Formula; Space group; Method; Remark; Result
Fe2PtNi; R-3m; DFT-PBEsol; -; cell volume V (hexagonal axes, 12 atoms) 148.1 Å³
zinc-blende GeSi; F-43m; DFT-r2SCAN; -; "unit-cell volume 170.6 Å³; number of formula units Z 4; volume per atom 21.32 Å³"
LaY2Ag3; P4/mmm; PET-OMat-S (machine-learned potential); -; "unit cell volume 152.7 Å³; number of atoms in the cell 6"
Li2NaInCl6; R3; DFT-r2SCAN; -; "unit cell volume (hexagonal axes) 661.8 Å³; number of formula units Z 3"
MgMn6Sn6; P6/mmm; PET-OMat-S (machine-learned potential); -; "cell volume V 229.5 Å³; number of formula units Z 1"
La3RhZn3Sn2; P-62m; DFT-PBEsol; -; "cell volume 208.3 Å³; number of atoms in the cell 9"
Mn2Fe10CoNi; Amm2; DFT-PBEsol; doubtful; "unit cell volume 298.3 Å³; number of formula units Z 2; volume per atom 10.66 Å³"
NpB12; Fm-3m; DFT-HSE06; -; "cell volume V 411.2 Å³; number of atoms in the cell 52"
SrScPt2Zn; I-4m2; DFT-r2SCAN; -; "unit cell volume 211.9 Å³; number of formula units Z 2"
VMoN2; P-6m2; PET-OMAD-S (machine-learned potential); -; cell volume (8 atoms) 72.87 Å³
PtRhSbO6; P-31c; DFT-r2SCAN; -; volume of the conventional unit cell (18 atoms) 196.7 Å³
Si5C3Ge2; P3m1; optB88-vdW; -; "cell volume (10 atoms) 140.8 Å³; volume per atom 14.08 Å³"